{"formula": "Na3AlF6", "sg": "R3", "xc": "HSE06", "calculated band gap [eV]": 9.2}
{"formula": "ordered Ge1.5Si1.5N4", "sg": "R-3m", "case": "+1% biaxial strain parallel to (0001)", "xc": "PBE", "calculated band gap [eV]": 2.5}
{"formula": "Al2 Ga1 N6 Sc3", "sg": "P3m1", "xc": "PBEsol", "calculated band gap [eV]": 2.6}
{"formula": "Cd1 In1 O4 Y1", "sg": "R3m", "case": "fixed ScCdInO4 cell", "xc": "HSE06", "calculated band gap [eV]": 2.7}